Computed values

* Ge(TeO3)2 [P21/c], oxygen interstitial: HSE06 (remark: further charges may be stable) (+/0) thermodynamic transition level above the valence band edge 1.20 eV, (+/0) thermodynamic transition level below the conduction band edge 4.18 eV, (0/2-) thermodynamic transition level above the valence band edge 3.28 eV, (0/2-) thermodynamic transition level below the conduction band edge 2.10 eV
* CdZn3Se4 (cadmium zinc selenide) [P-4m2], selenium-on-zinc antisite, crystallographic site 1d, (x, y, z) = (0, 0, 0.5): r2SCAN+rVV10 with HSE06 band edges (-/2-) thermodynamic transition level above the valence band edge 1.73 eV, (-/2-) thermodynamic transition level below the conduction band edge 0.38 eV
* Ag2Al2TeS3 [C2], sulfur vacancy defect, 4c position, (x, y, z) = (0.25, 0.29, 0.7): HSE06 (2+/0) thermodynamic transition level above the valence band edge 0.91 eV, (2+/0) thermodynamic transition level below the conduction band edge 1.69 eV, (0/-) thermodynamic transition level above the valence band edge 2.28 eV, (0/-) thermodynamic transition level below the conduction band edge 0.32 eV
* AgBiSCl2 [Cmcm], bismuth-on-silver antisite: HSE06 (remark: further charges may be stable) (2+/+) thermodynamic transition level above the valence band edge 1.91 eV, (2+/+) thermodynamic transition level below the conduction band edge 0.05 eV
* non-crystalline Hf16.67Si16.67O66.67, sodium in an interstitial position, mean value for the sites sampled: r2SCAN (remark: the same calculation in HSE06 failed its lab check; a learned potential made the glass) (+/0) thermodynamic transition level above the valence band edge 4.21 eV
* wolframite-type ScNbO4 [P2/c], Nb on Sc's site: HSE06 (2+/+) thermodynamic transition level above the valence band edge 3.76 eV, (2+/+) thermodynamic transition level below the conduction band edge 1.44 eV, (+/0) thermodynamic transition level above the valence band edge 4.26 eV, (+/0) thermodynamic transition level below the conduction band edge 0.95 eV, (0/-) thermodynamic transition level above the valence band edge 4.71 eV, (0/-) thermodynamic transition level below the conduction band edge 0.50 eV
* hexagonal La2O3 [P-3m1], N on O's site next to Sr on La's site: r2SCAN (remark: the host may rearrange around N_O–Sr_La(+2)) (3+/2+) thermodynamic transition level above the valence band edge 0.95 eV
* Ag2MgSiSe3S [Cm], N on Se's site, site 4b at 0.11 0.23 0.71: r2SCAN with HSE06 band edges (0/-) thermodynamic transition level above the valence band edge 0.21 eV, (0/-) thermodynamic transition level below the conduction band edge 1.69 eV
* Ca3MgO4 (calcium magnesium oxide) [Cmmm], oxygen vacancy defect, Wyck. 4h, x/a = 0.26, y/b = 0, z/c = 0.5: DD-RSH-CAM (remark: further charges may be stable) (2+/+) thermodynamic transition level above the valence band edge 3.53 eV, (2+/+) thermodynamic transition level below the conduction band edge 3.78 eV, (+/0) thermodynamic transition level above the valence band edge 4.87 eV, (+/0) thermodynamic transition level below the conduction band edge 2.44 eV
* CaZn2Sb2 (calcium zinc antimonide) [P-3m1], zinc vacancy defect: HSE06 (0/-) thermodynamic transition level above the valence band edge 0.00 eV, (0/-) thermodynamic transition level below the conduction band edge 0.50 eV, (-/2-) thermodynamic transition level above the valence band edge 0.04 eV, (-/2-) thermodynamic transition level below the conduction band edge 0.47 eV
* BiCdS2Br [C2/m], hydrogen in an interstitial position: r2SCAN with HSE06 band edges (remark: further charges may be stable) (+/-) thermodynamic transition level above the valence band edge 2.18 eV, (+/-) thermodynamic transition level below the conduction band edge 0.40 eV
* w-AlN, titanium on the aluminum site: HSE06 (+/0) thermodynamic transition level above the valence band edge 3.56 eV, (+/0) thermodynamic transition level below the conduction band edge 2.04 eV, (0/-) thermodynamic transition level above the valence band edge 4.95 eV, (0/-) thermodynamic transition level below the conduction band edge 0.65 eV
* Ag2BeSiSe4 [I-4], silicon-on-beryllium antisite: HSE06 (2+/0) thermodynamic transition level above the valence band edge 1.33 eV, (2+/0) thermodynamic transition level below the conduction band edge 1.11 eV
* α-GaN, nickel on the gallium site: r2SCAN with HSE06 band edges (remark: further charges may be stable) (0/-) thermodynamic transition level above the valence band edge 2.11 eV, (0/-) thermodynamic transition level below the conduction band edge 1.08 eV
* ZnAlAsSe [R3m], arsenic-on-selenium antisite: r2SCAN with HSE06 band edges (0/-) thermodynamic transition level above the valence band edge 0.23 eV, (0/-) thermodynamic transition level below the conduction band edge 2.18 eV
* CuInSiS4 [I-4], copper vacancy defect: DD-RSH-CAM (remark: further charges may be stable) (0/-) thermodynamic transition level above the valence band edge 1.53 eV, (0/-) thermodynamic transition level below the conduction band edge 1.86 eV
* YAG (Y3Al5O12) [Ia-3d], titanium on the aluminum site, on the 16a site, fractional coordinates 0, 0, 0: r2SCAN with HSE06 band edges (+/0) thermodynamic transition level above the valence band edge 4.53 eV, (+/0) thermodynamic transition level below the conduction band edge 1.73 eV, (0/-) thermodynamic transition level above the valence band edge 6.03 eV, (0/-) thermodynamic transition level below the conduction band edge 0.23 eV
* Au2(Se2O5)(SeO3)2 [C2/c], oxygen interstitial: r2SCAN with HSE06 band edges (+/0) thermodynamic transition level above the valence band edge 0.49 eV, (+/0) thermodynamic transition level below the conduction band edge 2.49 eV, (0/2-) thermodynamic transition level above the valence band edge 2.92 eV, (0/2-) thermodynamic transition level below the conduction band edge 0.06 eV
* sinoite (Si2N2O), hydrogen in an interstitial position: PBE0 (+/-) thermodynamic transition level above the valence band edge 4.21 eV
* kotoite-type Mg3(BO3)2, beryllium on the boron site: r2SCAN with HSE06 band edges (+/0) thermodynamic transition level above the valence band edge 0.55 eV, (+/0) thermodynamic transition level below the conduction band edge 6.71 eV, (0/-) thermodynamic transition level above the valence band edge 1.61 eV, (0/-) thermodynamic transition level below the conduction band edge 5.66 eV
* α-quartz GeO2 [P3121], nitrogen on the oxygen site neighboring silicon on the germanium site: r2SCAN (remark: the host may rearrange around N_O–Si_Ge(+2)) (2+/+) thermodynamic transition level above the valence band edge 0.10 eV
* monoclinic HfO2 [P21/c], aluminum on the hafnium site neighboring fluorine in an interstitial position: r2SCAN (remark: Al_Hf–F_i(0) can rearrange into a lower defect; Al_Hf–F_i can rearrange into a lower defect) (0/2-) thermodynamic transition level above the valence band edge 1.22 eV
* Sr2ZnSbP [P21/m], interstitial H: r2SCAN+rVV10 with HSE06 band edges (+/-) thermodynamic transition level above the valence band edge 0.18 eV, (+/-) thermodynamic transition level below the conduction band edge 0.81 eV
* BaZnP2O7 [P-1], zinc-on-barium antisite: r2SCAN with HSE06 band edges (+/0) thermodynamic transition level above the valence band edge 1.19 eV, (+/0) thermodynamic transition level below the conduction band edge 5.32 eV, (0/-) thermodynamic transition level above the valence band edge 4.70 eV, (0/-) thermodynamic transition level below the conduction band edge 1.80 eV, (-/2-) thermodynamic transition level above the valence band edge 5.32 eV, (-/2-) thermodynamic transition level below the conduction band edge 1.19 eV